Computed values

According to r2SCAN meta-GGA, Sm5Tl3 (I4/mcm) has an elastic stiffness constant C11 of 109 GPa, an elastic stiffness constant C12 of 33.5 GPa, an elastic stiffness constant C13 of 33.6 GPa, an elastic stiffness constant C33 of 65.4 GPa, an elastic stiffness constant C44 of 0.3 GPa and an elastic stiffness constant C66 of 34.4 GPa.